DFT results

| crystal | symmetry | system | functional | γ [mJ/(mol K²)] |
|---|---|---|---|---|
| CoPt₂Cu₃ | No. 47 | (001) biaxial strain, ε_∥ = +1.5%, ε_⊥ = 0 | PBEsol+DMFT | 58.452 |
| Ru₃Ni | No. 123 | - | PBEsol+DMFT | 16.712 |
| Hf₂Ti₂C | No. 164 | - | PBEsol+DMFT | 8.900 |
| TaRhCu₄ | No. 216 | - | PBEsol+DMFT | 3.690 |